alpha-Rb₂Al₂O(BO₃)₂ was studied in r2SCAN + spin-orbit coupling, where its bandgap (r2SCAN, SOC included) equals 4.92 eV.
Within r2SCAN + spin-orbit coupling, C₄H₁₄Br₂N₂ (P2₁/c) is found to have a bandgap (r2SCAN, SOC included) of 5.35 eV.
Within r2SCAN + spin-orbit coupling, PbLaO₂Cl (P2₁/m) is found to have a bandgap (r2SCAN, SOC included) of 3.46 eV.
Li₂HfS₃ (C2/c) was studied in r2SCAN + spin-orbit coupling, where its bandgap (r2SCAN, SOC included) equals 1.71 eV.
KLaTi₂O₆ (C2/c) was studied in r2SCAN + spin-orbit coupling, where its bandgap (r2SCAN, SOC included) equals 4.59 eV.
Within r2SCAN + spin-orbit coupling, Tl2BaI4 (Cmmm) is found to have a bandgap (r2SCAN, SOC included) of 1.92 eV.
Within r2SCAN + spin-orbit coupling, C₂₂H₃₄Al₂N₂ (P1̄) is found to have a bandgap (r2SCAN, SOC included) of 2.65 eV.
Within r2SCAN + spin-orbit coupling, Rb2UHfO6 (Fm-3m) is found to have a bandgap (r2SCAN, SOC included) of 1.90 eV.